Calculated properties

Cd1 Hg2 S1 Te3 Zn1 (space group Cm) was studied in MACE-MPA-0 (machine-learned potential), where its volume of the unit cell equals 519.3 Å³, its number of formula units Z equals 2 and its volume per atom equals 32.45 Å³. half-Heusler MgCuSb (space group F-43m) was studied in mBEEF, where its volume of the unit cell equals 232.9 Å³, its number of atoms in the cell equals 12 and its volume per atom equals 19.41 Å³.